[DFT-LDA] HfZrGa in P6_3/mmc: conventional cell volume (6 atoms) = 110.8 Å³
[HSE06 hybrid DFT] roquesite (CuInS2): conventional cell volume (Z = 4) = 345.0 Å³
[DFT (PBE)] HfCo2GeSi4 in Pm: conventional cell volume (8 atoms) = 118.8 Å³, volume per atom = 14.85 Å³
[r2SCAN meta-GGA] PbGa2S4 in I-4: conventional cell volume (14 atoms) = 340.8 Å³, volume per atom = 24.34 Å³
[r²SCAN+rVV10] K2Hg3Ge2S8 in C2: conventional cell volume = 768.0 Å³, number of formula units Z = 2
[r²SCAN+U] Mn2GeO4 in Fd-3m: conventional cell volume (Z = 8) = 626.6 Å³
[r2SCAN meta-GGA] Sc2IrPd3Ge4 in P-4m2: conventional cell volume (Z = 1) = 171.6 Å³, volume per atom = 17.16 Å³
[DFT (PBEsol)] ScZrN in P3m1: conventional cell volume (Z = 1) = 47.53 Å³, volume per atom = 15.84 Å³